With LAK, we obtain for GeSi10C (P3m1) a unit-cell volume (12 atoms) of 228.7 Å³.